formula & symmetry & case & theory & α(589 nm) [per μm] & calculated Kane energy E$_P$ of the lowest direct interband transition [eV] \\
\hline
In$_3$GaP$_4$ & P$\bar{4}$3m & gap: own, wavelength: 589 & r2SCAN & 5.76 & 12.88 \\
zinc-blende GaP & F-43m & gap: name G₀W₀ from r²SCAN gap 2.419 direct_gap 2.902, wavelength: 589 & r2SCAN & 0.00 & 16.88 \\